| Compound | Symmetry | Method | Average volume per atom [A^3/atom] |
|---|---|---|---|
| La3Cu4Ag2 | C2/m | DFT (r2SCAN) | 22.1 |